Calculated properties

HSE run on monoclinic Na₃Zn₂RhO₆ (No. 12) finished: computed band gap = 0.94 eV
r²SCAN+U run on monoclinic Ca₃CmTi₄O₁₂ (No. 6) finished: size of the spin moment μS per curium atom with spin-orbit interaction included = 6.21 μB, magnitude of the Ti spin magnetic moment with spin-orbit coupling = 0.19 μB, total spin moment (SOC included) = 5.83 μB per formula unit
GGA-PBEsol run on hexagonal V₄InAlC₂ (No. 187), (112̄0) slab, 5.9 Å film finished: vacuum work function = 3.97 eV
r²SCAN run on orthorhombic La₁₀NiSi₅ (No. 42) finished: N_5d(EF) of La in states/(eV·La atom) = 0.78, N_4f(EF) of La in states/(eV·La atom) = 0.066, N_3d(EF) of Ni in states/(eV·Ni atom) = 0.28, N_3p(EF) of Si in states/(eV·Si atom) = 0.15
r²SCAN shifted to the HSE06 gap with spin–orbit coupling run on PbAl2Cl8 (C2/c) finished: long-wavelength refractive index = 1.78, high-frequency relative permittivity = 3.18, refractive index at a wavelength of 589 nm = 1.82, long-wavelength Δn = 0.018, birefringence value (Δn) at λ = 589 nm = 0.021, Abbe number (νd) = 28
r²SCAN run on ilmenite-type zinc metatitanate (No. 148), +1% uniaxial strain along [0001] (remark: doubtful) finished: electron effective mass = 3.08 mₑ
GGA-PBEsol run on monoclinic Na₂PuCl₆ (No. 12) finished: net spin moment = 0.44 μ_B/atom
r²SCAN run on MgCu3 (Pm-3m) finished: interband contribution to ε2 at 3 eV = 10, interband contribution to ε2 at 5 eV = 4.7
r²SCAN run on Ta2MoCo (Fm-3m) finished: N_5d(EF) of Ta in states/(eV·Ta atom) = 0.56, N_4d(EF) of Mo in states/(eV·Mo atom) = 0.40, N_3d(EF) of Co in states/(eV·Co atom) = 0.29
r²SCAN run on ZnSnAsP (Cc) finished: computed Eg (direct) = 0.76 eV
GGA-PBEsol run on hexagonal YIr (No. 194) finished: electronic DOS in a window of about ±0.2 eV centered on the Fermi energy = 0.992 states/eV per atom, average vF = 3.656 10⁵ m/s, G_Hill = 39.54 GPa, Young's modulus E in the Hill approximation = 106.7 GPa, second-order elastic constant C11 = 150.5 GPa, second-order elastic constant C12 = 73.41 GPa
HSE run on Sr8Al12SbO24I (P-43m) finished: computed band-gap energy (incl. SOC) = 2.21 eV
r²SCAN run on Sc2Sb (I4/mmm) (remark: metallic, and in good metals electrons carry most of the heat) finished: bulk modulus divided by modulus of rigidity = 1.92, compressional wave velocity = 4.92 km/s, transverse wave speed cT = 2.73 km/s, Debye-averaged speed of sound = 3.04 km/s, Debye temperature θD = 316 K, κph,min = 0.71 W/m-K
HSE06 with spin–orbit coupling run on Ti2ReB2 (P4/mbm) finished: intrinsic conductivity normalised by the relaxation time τ at room temperature = 350 ×10¹⁸ per Ω m s, intrinsic conductivity normalised by the relaxation time τ at 600 K = 350 ×10¹⁸ per Ω m s, intrinsic conductivity normalised by the relaxation time τ at 900 K = 360 ×10¹⁸ per Ω m s
GGA-PBEsol run on KAcCl4 (P4/mmm), Li substituting for K, 1 in 4 finished: substitution energy E_sub = 0.94 eV
r²SCAN+rVV10 with HSE06 band edges run on rhombohedral gallium(II) sulfide (No. 166), S vacancy defect finished: (0/-1) charge transition level above the VBM = 1.48 eV, (0/-1) charge transition level below the CBM = 0.93 eV, (-1/-2) charge transition level above the VBM = 1.72 eV, (-1/-2) charge transition level below the CBM = 0.69 eV